Q: What does r2SCAN+rVV10 give for CsCuSb2Cl8 (space group P-1)?
A: The Cs-site V_zz is -2.81 ×10²¹ V/m², the asymmetry parameter η of the Cs EFG tensor is 0.82, the magnitude of e²qQ/h at the Cs site is 0.233 MHz, the maximum cesium nuclear quadrupole resonance (NQR) frequency is 0.046 MHz, the Cu-site V_zz is -8.62 ×10²¹ V/m² and the asymmetry parameter η of the Cu EFG tensor is 0.39.

Q: What does r²SCAN give for CoIrLa6Sn2 (space group C2/m)?
A: The Co-site V_zz is -12.8 ×10²¹ V/m², the asymmetry parameter η of the Co EFG tensor is 0.03, the magnitude of e²qQ/h at the Co site is 130 MHz, the maximum cobalt nuclear quadrupole resonance (NQR) frequency is 28.0 MHz, the Sn-site V_zz is 3.51 ×10²¹ V/m² and the asymmetry parameter η of the Sn EFG tensor is 0.11.

Task: estimate the r²SCAN result for La2Ag4InSn3 (space group P-4m2).
Answer: La-site V_zz 6.09 ×10²¹ V/m², asymmetry parameter η of the La EFG tensor 0.37, magnitude of e²qQ/h at the La site 30.3 MHz, maximum lanthanum nuclear quadrupole resonance (NQR) frequency 6.41 MHz, In-site V_zz -11.2 ×10²¹ V/m² and asymmetry parameter η of the In EFG tensor 0.00

Task: estimate the r2SCAN+rVV10 result for BaBiPd (space group P63/mmc).
Answer: Ba-site V_zz -3.89 ×10²¹ V/m², asymmetry parameter η of the Ba EFG tensor 0.00, magnitude of e²qQ/h at the Ba site 22.2 MHz, maximum barium nuclear quadrupole resonance (NQR) frequency 11.1 MHz, Pd-site V_zz 2.75 ×10²¹ V/m² and asymmetry parameter η of the Pd EFG tensor 0.00

Task: estimate the r2SCAN+rVV10 result for C2H5BrN6PbS (space group P21/c).
Answer: Pb-site V_zz -16.0 ×10²¹ V/m², asymmetry parameter η of the Pb EFG tensor 0.60, S-site V_zz 20.8 ×10²¹ V/m², asymmetry parameter η of the S EFG tensor 0.51, magnitude of e²qQ/h at the S site 34.9 MHz and maximum sulfur nuclear quadrupole resonance (NQR) frequency 18.2 MHz

Task: estimate the r2SCAN+U result for Ni2O6SbY (space group R3).
Answer: Y-site V_zz 5.02 ×10²¹ V/m², asymmetry parameter η of the Y EFG tensor 0.00, Sb-site V_zz 1.42 ×10²¹ V/m², asymmetry parameter η of the Sb EFG tensor 0.00, magnitude of e²qQ/h at the Sb site 18.6 MHz and maximum antimony nuclear quadrupole resonance (NQR) frequency 5.59 MHz

Q: What does r²SCAN give for Al2Ni6Tm3 (space group Im-3m)?
A: The Ni-site V_zz is -3.18 ×10²¹ V/m², the asymmetry parameter η of the Ni EFG tensor is 0.15, the magnitude of e²qQ/h at the Ni site is 12.4 MHz, the maximum nickel nuclear quadrupole resonance (NQR) frequency is 6.24 MHz, the Al-site V_zz is 2.28 ×10²¹ V/m² and the asymmetry parameter η of the Al EFG tensor is 0.00.

Q: What does r²SCAN give for RhTa5 (space group Cmmm)?
A: The Rh-site V_zz is 9.18 ×10²¹ V/m² and the asymmetry parameter η of the Rh EFG tensor is 0.24.